Calculated properties

PBEsol, quasi-harmonic to first order, at constant pressure, with the electrons' part, if any run on tetragonal TiTaH₄ (No. 141) finished: heat capacity at constant pressure at 300 K by PBEsol = 57.6 J/(mol K)